DFT results

Q: What does r2SCANh give for orthorhombic RbYTe2O6 in No. 62?
A: The volume of the conventional unit cell is 724.0 Å³ and the number of atoms in the cell is 40.

Task: estimate the r²SCAN result for monoclinic EuCO3F in No. 5.
Answer: volume of the conventional unit cell 830.9 Å³ and number of atoms in the cell 72

Q: What does MEAM (force field) give for orthorhombic Pd in No. 63?
A: The volume of the conventional unit cell (4 atoms) is 61.66 Å³ and the volume per atom is 15.42 Å³.

Task: estimate the r2SCAN+rVV10 result for Cu3ScO3 in P-1.
Answer: volume of the conventional unit cell 892.5 Å³, number of atoms in the cell 70 and volume per atom 12.75 Å³